{"formula": "Amm2 BaTiO3(100) on C2/m As2Te3(100)", "xc": "r2SCAN+rVV10 with HSE06 band edges", "VBO (film relative to the substrate) [eV]": -2.14, "CBO (film relative to the substrate) [eV]": 0.710}
{"formula": "KAuThTe₃ (potassium gold thorium telluride)", "sg": "#63", "xc": "r2SCAN+rVV10", "mean Bader basin volume V_Bader of K [Å^3]": 21.9, "mean Bader basin volume V_Bader of Au [Å^3]": 26.6, "mean Bader basin volume V_Bader of Th [Å^3]": 23.1, "mean Bader basin volume V_Bader of Te [Å^3]": 42.1}
{"formula": "intermetallic MgPd₃In₂", "sg": "#164", "xc": "r2SCAN", "elastic stiffness constant C11 [GPa]": 196, "elastic stiffness constant C12 [GPa]": 97.2, "elastic stiffness constant C13 [GPa]": 82.8, "elastic stiffness constant C33 [GPa]": 216, "elastic stiffness constant C44 [GPa]": 32.4, "elastic stiffness constant C14 [GPa]": -22.8}
{"formula": "single-layer WSe₂/Re (101̄0)", "xc": "r2SCAN+rVV10 with HSE06 band edges", "remark": "this method failed a lab check: a barrier's change between two contacts, against spectra", "n-type Schottky barrier height [eV]": 0.753, "p-type Schottky barrier height [eV]": 0.996}
{"formula": "Mn3FePt2Al6", "sg": "I4mm", "xc": "PBEsol", "magnetization M [Bohr magnetons per atom]": 0.39}
{"formula": "intermetallic Pd₄Ni", "sg": "#139", "xc": "HSE06", "V/N [Å³/atom]": 14.4}
{"formula": "La2ZnMnO6", "sg": "P21/c", "case": "at 600 K", "xc": "r2SCAN+U", "a-axis κ_ph within one 100 nm crystallite [W/(m·K)]": 1.9, "phonon thermal conductivity in the b direction inside one 100 nm grain [W/(m·K)]": 1.7, "κ_L along c in a single 100 nm grain [W/(m·K)]": 1.8}
{"formula": "HfVN", "sg": "P4/nmm", "xc": "r2SCAN", "density of states at the Fermi level with spin-orbit coupling [per eV per atom]": 0.33, "cohesive energy with SOC [eV/atom]": 6.51}
{"formula": "BaCaSi (barium calcium silicide)", "sg": "#216", "xc": "r2SCAN+rVV10", "mass density [g/cm³]": 3.10, "energy relative to the most stable decomposition products [meV/atom]": 128, "E_coh [eV/atom]": 3.51}
{"formula": "La5Si3N9", "sg": "Cmce", "xc": "r2SCAN", "modulus of rigidity (G) [GPa]": 79.6, "Young modulus [GPa]": 202, "Poisson ratio": 0.27, "mass density [g/cm³]": 6.14, "bulk modulus of elasticity [GPa]": 144, "elastic anisotropy (universal index)": 0.12}
{"formula": "Ba₂CmRuO₆", "sg": "#225", "xc": "r2SCAN", "energy above hull (E_hull) [meV/atom]": 0.0, "E_coh [eV/atom]": 5.76, "mass density [g/cm³]": 7.91, "total magnetic moment [μB per formula unit]": 4, "formation energy E_f calculated with spin–orbit coupling (SOC) [eV/atom]": -2.646}
{"formula": "NaRbZnS₂ (sodium rubidium zinc sulfide)", "sg": "#156", "xc": "r2SCAN", "electron band mass [mₑ]": 0.24}